- ZnGa2ON2 in P3m1: DFT (r2SCAN) cell volume 69.00 Å³, number of formula units Z 1
- Ni3InGa2 in P6/mmm: DFT (r2SCAN) cell volume (6 atoms) 88.62 Å³, volume per atom 14.77 Å³